Simulation summary

SiTe3S (space group Cm, No. 8) by LDA -> cell volume (20 atoms) 532.3 Å³, volume per atom 26.61 Å³
Ge7Si3C4 (space group R3m, No. 160) by GAM -> cell volume (hexagonal axes) 690.0 Å³, number of atoms in the cell 42, volume per atom 16.43 Å³